Calculated properties

According to DFT-r2SCAN, LiTiO(PO4) in Pnma has a conduction-band Fröhlich electron–phonon coupling constant of 8.95, a Fröhlich coupling constant α for holes of 4.10, a hole-polaron binding energy Eb of 395 meV, a polaron-renormalised hole mass of 8.8 m_e and a mean longitudinal optical phonon energy of 91 meV.
At the DFT-r2SCAN level, monoclinic K3AlO3 in C2/m, No. 12 shows a conduction-band Fröhlich electron–phonon coupling constant of 3.26, a stabilisation energy of the electron polaron of 143 meV, an effective mass of the electron polaron of 0.93 m_e and a mean longitudinal optical phonon energy of 42 meV.